Simulation summary

1. TlAuCl4 in C2/c: an optimally tuned hybrid (PBE-based, with a spin-orbit correction) calculated lowest direct band gap minus fundamental band gap from the optimally tuned hybrid 0.00 eV
2. RbNbTeO6 in Imma: an optimally tuned hybrid (PBE-based, with a spin-orbit correction) calculated lowest direct band gap minus fundamental band gap from the optimally tuned hybrid 0.30 eV
3. KAcS2 in No. 166: an optimally tuned hybrid (PBE-based, with a spin-orbit correction) calculated lowest direct band gap minus fundamental band gap from the optimally tuned hybrid 0.11 eV
4. ScInF6 in Fm-3m: an optimally tuned hybrid (PBE-based, with a spin-orbit correction) calculated lowest direct band gap minus fundamental band gap from the optimally tuned hybrid 0.00 eV
5. post-titanite CaGe2O5: an optimally tuned hybrid (PBE-based, with a spin-orbit correction) calculated lowest direct band gap minus fundamental band gap from the optimally tuned hybrid 0.00 eV
6. HBO2 in No. 19: an optimally tuned hybrid (PBE-based) calculated lowest direct band gap minus fundamental band gap from the optimally tuned hybrid 0.00 eV, tuned short-range Fock exchange fraction α 36.3 %, mean-square spread of the Wannier orbital chosen for optimal tuning 1.50 Å²
7. CsBeVO4 in F-43m: an optimally tuned hybrid (PBE-based, with a spin-orbit correction) calculated lowest direct band gap minus fundamental band gap from the optimally tuned hybrid 0.16 eV
8. CsYZnSe3 in Cmcm: an optimally tuned hybrid (PBE-based, with a spin-orbit correction) calculated lowest direct band gap minus fundamental band gap from the optimally tuned hybrid 0.09 eV
9. Ge2TeI2 in No. 164: an optimally tuned hybrid (PBE-based, with a spin-orbit correction) calculated lowest direct band gap minus fundamental band gap from the optimally tuned hybrid 0.00 eV
10. Cs2HfI6 in No. 225: an optimally tuned hybrid (PBE-based, with a spin-orbit correction) calculated lowest direct band gap minus fundamental band gap from the optimally tuned hybrid 0.00 eV
11. KSbBr2Cl2 in No. 13: an optimally tuned hybrid (PBE-based, with a spin-orbit correction) calculated lowest direct band gap minus fundamental band gap from the optimally tuned hybrid 0.13 eV
12. In3ICl2 in No. 12: an optimally tuned hybrid (PBE-based, with a spin-orbit correction) calculated lowest direct band gap minus fundamental band gap from the optimally tuned hybrid 0.00 eV